We ran Stillinger-Weber (force field) on orthorhombic ordered Hg0.5Cd0.5Se0.5Te0.5 in Pmm2 and found that its unit-cell volume (4 atoms) is 123.1 Å³.
We ran r2SCAN+rVV10 on monoclinic CsSO3F in P2_1/c and found that its unit-cell volume (Z = 4) is 428.4 Å³.
We ran SevenNet-l3i5+D3(BJ) (machine-learned potential) on tetragonal IrCoTi2As2 in P-4m2 and found that its unit-cell volume (Z = 1) is 95.71 Å³.
When orthorhombic Ga3In3AsSb5 in Pmm2 is calculated with DFT-PBEsol, the unit-cell volume is 290.2 Å³ and the number of atoms in the cell is 12.
When monoclinic AlB3PSbAs2 in Cm is calculated with PET-MAD-S 1.6 (machine-learned potential), the unit-cell volume is 525.9 Å³, the number of atoms in the cell is 32 and the volume per atom is 16.43 Å³.
When WPd2 in I4/mmm is calculated with DFT-r2SCAN, the unit-cell volume (Z = 2) is 90.66 Å³.
We ran r2SCAN+rVV10 on tetragonal Ir4W in I4/m and found that its unit-cell volume is 143.5 Å³ and its number of formula units Z is 2.
When orthorhombic SnRh3Si2 in Cmcm is calculated with DFT-r2SCAN, the unit-cell volume is 377.5 Å³, the number of atoms in the cell is 24 and the volume per atom is 15.73 Å³.
We ran DFT-PBEsol on In4MgS3 in P2/c and found that its unit-cell volume is 372.9 Å³, its number of formula units Z is 2 and its volume per atom is 23.31 Å³.
When hcp Ti is calculated with DFT-PBE, the unit-cell volume is 34.79 Å³ and the number of atoms in the cell is 2.
When trigonal Zn6S2SeTe3 in P3m1 is calculated with r2SCAN+D3(BJ), the unit-cell volume is 288.8 Å³, the number of formula units Z is 1 and the volume per atom is 24.07 Å³.
When Ni2As in P-62m is calculated with MACE-MPA-0 (machine-learned potential), the unit-cell volume (9 atoms) is 113.7 Å³.